Computed values

Formula  Space group  Theory  Result
BaSrMgAs₂  Cmc2₁  r²SCAN+rVV10  mean phonon frequency ⟨ω⟩ for Ba atoms 81 cm-1; mean phonon frequency ⟨ω⟩ for Sr atoms 119 cm-1; mean phonon frequency ⟨ω⟩ for Mg atoms 229 cm-1; mean phonon frequency ⟨ω⟩ for As atoms 134 cm-1
Dy2NiMnO6  P21/c  r²SCAN+U  mean phonon frequency ⟨ω⟩ for Dy atoms 135 cm-1; mean phonon frequency ⟨ω⟩ for Ni atoms 241 cm-1; mean phonon frequency ⟨ω⟩ for Mn atoms 354 cm-1; mean phonon frequency ⟨ω⟩ for O atoms 442 cm-1
KBePO₄ (potassium beryllium phosphate)  Pna2₁  DFT-r2SCAN  mean phonon frequency ⟨ω⟩ for K atoms 121 cm-1; mean phonon frequency ⟨ω⟩ for Be atoms 665 cm-1; mean phonon frequency ⟨ω⟩ for P atoms 662 cm-1; mean phonon frequency ⟨ω⟩ for O atoms 526 cm-1
Sr₁₀MgRu₄O₂₀  I4/m  DFT-r2SCAN  mean phonon frequency ⟨ω⟩ for Sr atoms 136 cm-1; mean phonon frequency ⟨ω⟩ for Mg atoms 359 cm-1; mean phonon frequency ⟨ω⟩ for Ru atoms 270 cm-1; mean phonon frequency ⟨ω⟩ for O atoms 383 cm-1
Cu₃PtO₆  R3  DFT-r2SCAN  mean phonon frequency ⟨ω⟩ for Cu atoms 227 cm-1; mean phonon frequency ⟨ω⟩ for Pt atoms 194 cm-1; mean phonon frequency ⟨ω⟩ for O atoms 444 cm-1
MgCl₂·2H₂O  C2/m  r²SCAN+rVV10  mean phonon frequency ⟨ω⟩ for Mg atoms 270 cm-1; mean phonon frequency ⟨ω⟩ for O atoms 392 cm-1; mean phonon frequency ⟨ω⟩ for H atoms 1628 cm-1; mean phonon frequency ⟨ω⟩ for Cl atoms 164 cm-1
YFe6Ga6  Immm  DFT-r2SCAN  mean phonon frequency ⟨ω⟩ for Y atoms 156 cm-1; mean phonon frequency ⟨ω⟩ for Fe atoms 220 cm-1; mean phonon frequency ⟨ω⟩ for Ga atoms 156 cm-1
gamma-palladium(II) chloride  -  r²SCAN+rVV10  mean phonon frequency ⟨ω⟩ for Pd atoms 155 cm-1; mean phonon frequency ⟨ω⟩ for Cl atoms 217 cm-1